First-principles data

According to r2SCAN, orthorhombic La₄O₄Se₃ [Amm2] (at 300 K) has a median group velocity vg of the heat carriers in the direction of maximum thermal conductivity of 1.7 km/s and a median τph (heat carriers, highest-κ direction) of 8.1 ps. According to r2SCAN+rVV10, hexagonal CsYbS₂ [P6₃/mmc] (at 300 K) has a median group velocity vg of the heat carriers in the direction of maximum thermal conductivity of 1.2 km/s and a median τph (heat carriers, highest-κ direction) of 20 ps. At the r2SCAN level, CaCl2-type PtO₂ (at 300 K) shows a median group velocity vg of the heat carriers in the direction of maximum thermal conductivity of 2.9 km/s and a median τph (heat carriers, highest-κ direction) of 46 ps. At the r2SCAN+U level, orthorhombic Li₂NiO₂ [Immm] (at 300 K) shows a κ-weighted median phonon group velocity for transport along the least conductive direction of 2.6 km/s and a τ_median of heat carriers along the axis of smallest κ of 16 ps.